DFT results

CsAu2P (Cmcm, No. 63) / hybrid DFT (HSE06) / cell volume V (Z = 4): 518.4 Å³
ordered Hf0.5Ti1.5Ge (I4mm, No. 107) / PET-OMAD-S (machine-learned potential) / volume of the conventional unit cell (12 atoms): 198.6 Å³
Ba4Ti2O7(O2) (Pmma, No. 51) / r²SCAN+rVV10 / unit cell volume (30 atoms): 438.0 Å³ / volume per atom: 14.60 Å³
Dy3Al4 (P-4m2) / DFT (r2SCAN) / volume of the unit cell (7 atoms): 168.3 Å³
B5P3As2 (Imm2) / DFT (r2SCAN) / conventional cell volume (Z = 2): 248.7 Å³
Ba2Cu3Ag (Imm2, No. 44) / DFT (r2SCAN) / unit cell volume (12 atoms): 310.3 Å³
BaBiSb (P21/m, No. 11) / DFT (r2SCAN) / unit-cell volume (Z = 2): 223.9 Å³
YZrZn6 (P-6m2, No. 187) / r²SCAN-L / conventional cell volume (Z = 1): 136.8 Å³ / volume per atom: 17.10 Å³
Rb2TlKH4 (Cmmm, No. 65) / PET-OMAD-S (machine-learned potential) / unit-cell volume (Z = 2): 360.1 Å³
zinc-blende boron nitride / DFT (LDA) / volume of the unit cell (8 atoms): 45.84 Å³
TiBi (P63/mmc, No. 194) / DFT (r2SCAN) / conventional cell volume (4 atoms): 95.88 Å³
TiNbNi2Zn2 (P-3m1, No. 164) / DFT (r2SCAN) / unit-cell volume (Z = 1): 80.15 Å³
lithium gallate (I41/amd, No. 141) / DFT (r2SCAN) / conventional cell volume (16 atoms): 138.7 Å³
spinel nickel germanate / MACE-MPA-0 (machine-learned potential) / volume of the conventional unit cell: 580.2 Å³ / number of atoms in the cell: 56 / volume per atom: 10.36 Å³
AgIr3 (Pm-3m, No. 221) / TPSS / unit cell volume (Z = 1): 59.67 Å³ / volume per atom: 14.92 Å³
Mg2MnVO6 (P1, No. 1) / r²SCAN+U / volume of the conventional unit cell: 99.50 Å³ / number of atoms in the cell: 10 / volume per atom: 9.950 Å³
Sc3AuAl3Ge2 (P-62m, No. 189) / DFT (r2SCAN) / volume of the conventional unit cell (9 atoms): 160.8 Å³
Hf3Rh (Cmcm) / hybrid DFT (HSE06) / volume of the conventional unit cell: 320.4 Å³ / number of atoms in the cell: 16
Ho2MnRu4Ga9 (I4/mmm, No. 139) / DFT-PBE / volume of the conventional unit cell (Z = 2): 511.0 Å³ / volume per atom: 15.97 Å³
chalcopyrite ZnGeSb2 / r²SCAN+rVV10 / cell volume V (16 atoms): 448.8 Å³
Sc6Zn2CS (C2/m) / DFT-PBEsol / volume of the unit cell (20 atoms): 368.8 Å³
layered perovskite Sr2RuO4 (I4/mmm) / SevenNet-l3i5 (machine-learned potential) / unit cell volume (Z = 2): 197.2 Å³
ordered Mg0.25Zn0.75Te (R3m, No. 160) / vdW-DF-cx+U / cell volume V (hexagonal axes, 24 atoms): 704.3 Å³
Y4PSe3 (Pm-3m, No. 221) / DFT-PBE / cell volume V: 189.2 Å³ / number of formula units Z: 1